DFT results

We ran derived from a search for surface states (r²SCAN+rVV10) on CdGa4As4S [R3m] (remark: may differ on a face or cut of like energy) and found that its bulk bandgap retention at the surface with a semilocal functional is 95 %.